Crystal & Symmetry & Case & Functional & Seebeck coefficient at 600 K (doping 1e+18 per cm³) [μV/K] & Seebeck coefficient at 600 K (doping 1e+19 per cm³) [μV/K] & Seebeck coefficient at 600 K (doping 1e+20 per cm³) [μV/K] \\
\hline
Zn2SnSiN4 & Pmn21 & electrons & HSE06+SOC & -406 & -216 & -73 \\